Simulation summary

Crystal  Symmetry  Method  Result
orthorhombic intermetallic Ca5MgAu6  Immm  r2SCAN meta-GGA  modulus of rigidity 17.6 GPa; modulus of elasticity 48.0 GPa; ν 0.36; crystal density 8.65 g/cm3; bulk modulus B 58.1 GPa; universal anisotropy 0.36
tetragonal Sr3W2N6 (strontium tungsten nitride)  I4/mmm  HSE06 hybrid DFT  calculated electronic band gap E_g with SOC included 0.00 eV
hexagonal Zr2NiAs2 (zirconium nickel arsenide)  P63/mmc  r2SCAN meta-GGA  occupation n_4p per As atom 3.8; As 4p-band center vs. E_F (occupied states) -4.53 eV
SmTaO4  P2/c  r2SCAN meta-GGA  total (electronic + ionic) dielectric constant 15